According to DFT (r2SCAN), Ti3Se3S (P63/m) has an energy above the convex hull of 0.0 meV per atom, a cohesive energy Ec of 4.98 eV/atom, a density of states at the Fermi energy of 0.29 per eV per atom, a bare Sommerfeld coefficient of 4.69 mJ/(mol K²) and a ρ of 4.73 g/cm³.
At the DFT (r2SCAN) level, Pr3Pd6Sb5 (#59) (remark: 4f levels left out) shows an energy above the convex hull of 0.0 meV per atom, a density of states at the Fermi energy of 0.43 per eV per atom, a bare Sommerfeld coefficient of 14.1 mJ/(mol K²), a ρ of 8.98 g/cm³ and a formation energy per atom including spin-orbit coupling of -0.949 eV/atom.
At the r2SCAN+rVV10 level, tantalum tetratelluride (TaTe4) (#124) shows an energy above the convex hull of 17 meV per atom, a cohesive energy Ec of 3.95 eV/atom, a density of states at the Fermi energy of 0.28 per eV per atom, a bare Sommerfeld coefficient of 3.25 mJ/(mol K²), a ρ of 7.80 g/cm³ and a formation energy per atom including spin-orbit coupling of -0.273 eV/atom.
According to r2SCAN+rVV10, YSnBi2 (#123) has an energy above the convex hull of 147 meV per atom, a cohesive energy Ec of 3.65 eV/atom, a density of states at the Fermi energy of 0.49 per eV per atom, a bare Sommerfeld coefficient of 4.60 mJ/(mol K²), a ρ of 9.02 g/cm³ and a formation energy per atom including spin-orbit coupling of -0.403 eV/atom.
At the DFT (r2SCAN) level, AuZn2Ga (#11) shows an energy above the convex hull of 80 meV per atom, a cohesive energy Ec of 2.40 eV/atom, a density of states at the Fermi energy of 0.25 per eV per atom, a bare Sommerfeld coefficient of 2.32 mJ/(mol K²), a ρ of 9.93 g/cm³ and a formation energy per atom including spin-orbit coupling of -0.107 eV/atom.
At the DFT (r2SCAN) level, TiCr6P4 (#187) shows an energy above the convex hull of 51 meV per atom, a cohesive energy Ec of 4.09 eV/atom, a density of states at the Fermi energy of 0.40 per eV per atom, a bare Sommerfeld coefficient of 10.4 mJ/(mol K²) and a ρ of 5.77 g/cm³.
According to DFT (r2SCAN), V2Ni6Ir (#12) has an energy above the convex hull of 35 meV per atom, a cohesive energy Ec of 5.14 eV/atom, a density of states at the Fermi energy of 0.97 per eV per atom, a bare Sommerfeld coefficient of 20.61 mJ/(mol K²), a ρ of 10.54 g/cm³ and a formation energy per atom including spin-orbit coupling of -0.215 eV/atom.
At the DFT (r2SCAN) level, Ba4Sn2O (#11) shows an energy above the convex hull of 90 meV per atom, a cohesive energy Ec of 3.81 eV/atom, a density of states at the Fermi energy of 0.13 per eV per atom, a bare Sommerfeld coefficient of 2.10 mJ/(mol K²), a ρ of 4.83 g/cm³ and a formation energy per atom including spin-orbit coupling of -1.314 eV/atom.
According to DFT (r2SCAN), NaMnRhSe3 (#63) has an energy above the convex hull of 95 meV per atom, a cohesive energy Ec of 3.68 eV/atom, a density of states at the Fermi energy of 0.10 per eV per atom, a bare Sommerfeld coefficient of 1.38 mJ/(mol K²) and a ρ of 5.57 g/cm³.
At the DFT (r2SCAN) level, Sc4RhGa3 (#123) shows an energy above the convex hull of 32 meV per atom, a cohesive energy Ec of 4.51 eV/atom, a density of states at the Fermi energy of 0.44 per eV per atom, a bare Sommerfeld coefficient of 8.40 mJ/(mol K²) and a ρ of 5.63 g/cm³.
According to DFT (r2SCAN), Mg2Ag2Zn15 (R-3m) has an energy above the convex hull of 36 meV per atom, a cohesive energy Ec of 1.68 eV/atom, a density of states at the Fermi energy of 0.25 per eV per atom, a bare Sommerfeld coefficient of 11.4 mJ/(mol K²) and a ρ of 7.02 g/cm³.
According to DFT (r2SCAN), Ca2Ag (#140) has an energy above the convex hull of 15 meV per atom, a cohesive energy Ec of 2.56 eV/atom, a density of states at the Fermi energy of 0.76 per eV per atom, a bare Sommerfeld coefficient of 5.37 mJ/(mol K²) and a ρ of 3.35 g/cm³.
According to r2SCAN+U, CaBiNiO(PO4)2 (#62) has an energy above the convex hull of 92 meV per atom, a density of states at the Fermi energy of 0.11 per eV per atom, a bare Sommerfeld coefficient of 3.8 mJ/(mol K²) and a ρ of 4.74 g/cm³.
At the DFT (r2SCAN) level, Y3C2Bi (P63/mmc) shows an energy above the convex hull of 100 meV per atom, a cohesive energy Ec of 5.56 eV/atom, a density of states at the Fermi energy of 0.61 per eV per atom, a bare Sommerfeld coefficient of 8.58 mJ/(mol K²), a ρ of 6.57 g/cm³ and a formation energy per atom including spin-orbit coupling of -0.584 eV/atom.
According to DFT (r2SCAN), NiPd14Zn (#38) has an energy above the convex hull of 30 meV per atom, a cohesive energy Ec of 4.04 eV/atom, a density of states at the Fermi energy of 1.02 per eV per atom, a bare Sommerfeld coefficient of 38.6 mJ/(mol K²) and a ρ of 11.42 g/cm³.
According to DFT (r2SCAN), Y2RhSi3 (#194) has an energy above the convex hull of 0.0 meV per atom, a cohesive energy Ec of 5.62 eV/atom, a density of states at the Fermi energy of 0.27 per eV per atom, a bare Sommerfeld coefficient of 3.78 mJ/(mol K²) and a ρ of 5.31 g/cm³.
According to DFT (r2SCAN), PuIn3 (#221) has an energy above the convex hull of 0.0 meV per atom, a cohesive energy Ec of 3.04 eV/atom, a density of states at the Fermi energy of 0.69 per eV per atom, a bare Sommerfeld coefficient of 6.56 mJ/(mol K²), a ρ of 9.72 g/cm³ and a formation energy per atom including spin-orbit coupling of -0.416 eV/atom. When it is measured, the density is 9.9 g/cm³ (partially ordered AuCu3 type, X-ray).
At the DFT (r2SCAN) level, ScTiS3 (#12) shows an energy above the convex hull of 70 meV per atom, a cohesive energy Ec of 5.36 eV/atom, a density of states at the Fermi energy of 0.27 per eV per atom, a bare Sommerfeld coefficient of 3.20 mJ/(mol K²) and a ρ of 3.21 g/cm³.
At the DFT (r2SCAN) level, PrFe2Si2 (#139) shows an energy above the convex hull of 9 meV per atom, a density of states at the Fermi energy of 0.30 per eV per atom, a bare Sommerfeld coefficient of 3.55 mJ/(mol K²), a ρ of 6.12 g/cm³ and a non-4f contribution to the total magnetic moment of 5.11 μB per formula unit.
At the DFT (r2SCAN) level, Mg3Cu5 (#123) shows an energy above the convex hull of 88 meV per atom, a cohesive energy Ec of 3.11 eV/atom, a density of states at the Fermi energy of 0.29 per eV per atom, a bare Sommerfeld coefficient of 5.52 mJ/(mol K²) and a ρ of 5.72 g/cm³.
At the DFT (r2SCAN) level, Zn2InAl (#166) shows an energy above the convex hull of 119 meV per atom, a cohesive energy Ec of 2.12 eV/atom, a density of states at the Fermi energy of 0.27 per eV per atom, a bare Sommerfeld coefficient of 2.52 mJ/(mol K²) and a ρ of 6.28 g/cm³.
At the DFT (r2SCAN) level, Cu2Zn6Al (C2/m) shows an energy above the convex hull of 72 meV per atom, a cohesive energy Ec of 2.27 eV/atom, a density of states at the Fermi energy of 0.27 per eV per atom, a bare Sommerfeld coefficient of 5.76 mJ/(mol K²) and a ρ of 7.44 g/cm³.
According to DFT (r2SCAN), Sc4PdZnGa2 (#166) has an energy above the convex hull of 9 meV per atom, a cohesive energy Ec of 4.10 eV/atom, a density of states at the Fermi energy of 0.45 per eV per atom, a bare Sommerfeld coefficient of 8.40 mJ/(mol K²) and a ρ of 5.52 g/cm³.
At the DFT (r2SCAN) level, YCu2Al4 (#62) shows an energy above the convex hull of 36 meV per atom, a cohesive energy Ec of 4.15 eV/atom, a density of states at the Fermi energy of 0.28 per eV per atom, a bare Sommerfeld coefficient of 4.55 mJ/(mol K²) and a ρ of 4.71 g/cm³.
According to DFT (r2SCAN), Fe7Ir (P4/mmm) has an energy above the convex hull of 0.0 meV per atom, a cohesive energy Ec of 5.06 eV/atom, a density of states at the Fermi energy of 0.63 per eV per atom, a bare Sommerfeld coefficient of 12.00 mJ/(mol K²), a ρ of 9.91 g/cm³ and a formation energy per atom including spin-orbit coupling of -0.092 eV/atom.
At the DFT (r2SCAN) level, MgRhIn4 (I4/mcm) shows an energy above the convex hull of 10 meV per atom, a cohesive energy Ec of 3.09 eV/atom, a density of states at the Fermi energy of 0.43 per eV per atom, a bare Sommerfeld coefficient of 6.06 mJ/(mol K²) and a ρ of 7.50 g/cm³.
At the DFT (r2SCAN) level, Zr3Ti3Ge2P (P-62m) shows an energy above the convex hull of 0.0 meV per atom, a cohesive energy Ec of 5.71 eV/atom, a density of states at the Fermi energy of 0.25 per eV per atom, a bare Sommerfeld coefficient of 5.22 mJ/(mol K²) and a ρ of 6.25 g/cm³.
At the DFT (r2SCAN) level, SrAu4In (F-43m) shows an energy above the convex hull of 91 meV per atom, a cohesive energy Ec of 3.43 eV/atom, a density of states at the Fermi energy of 0.56 per eV per atom, a bare Sommerfeld coefficient of 7.92 mJ/(mol K²), a ρ of 12.85 g/cm³ and a formation energy per atom including spin-orbit coupling of -0.449 eV/atom.
According to r2SCAN+rVV10, Sn5SeS4 (C2/m) has an energy above the convex hull of 84 meV per atom, a cohesive energy Ec of 3.66 eV/atom, a density of states at the Fermi energy of 0.009 per eV per atom, a bare Sommerfeld coefficient of 0.2 mJ/(mol K²), a ρ of 5.39 g/cm³ and a formation energy per atom including spin-orbit coupling of -0.418 eV/atom.
At the DFT (r2SCAN) level, NaTa3N5 (#63) shows an energy above the convex hull of 42 meV per atom, a cohesive energy Ec of 6.60 eV/atom, a density of states at the Fermi energy of 0.26 per eV per atom, a bare Sommerfeld coefficient of 5.49 mJ/(mol K²), a ρ of 9.98 g/cm³ and a formation energy per atom including spin-orbit coupling of -1.166 eV/atom.
At the DFT (r2SCAN) level, NbMn4Sn (F-43m) shows an energy above the convex hull of 111 meV per atom, a cohesive energy Ec of 3.74 eV/atom, a density of states at the Fermi energy of 0.74 per eV per atom, a bare Sommerfeld coefficient of 10.44 mJ/(mol K²), a ρ of 8.16 g/cm³ and a formation energy per atom including spin-orbit coupling of 0.027 eV/atom.
According to DFT (r2SCAN), Mg3Ag4Zn (I4/mmm) has an energy above the convex hull of 6 meV per atom, a cohesive energy Ec of 2.43 eV/atom, a density of states at the Fermi energy of 0.28 per eV per atom, a bare Sommerfeld coefficient of 5.28 mJ/(mol K²) and a ρ of 6.84 g/cm³.